Calculations on Rb2LiIrBr6 (P-3m1) with DFT-r2SCAN yield a minimum optical phonon frequency ω_min at the Γ point (imaginary modes negative) of 25.95 cm^-1, a mean high-frequency relative permittivity of 3.282, a static refractive index n(0) averaged over directions of 1.812 and a signed birefringence (n_ε − n_ω) of -0.011.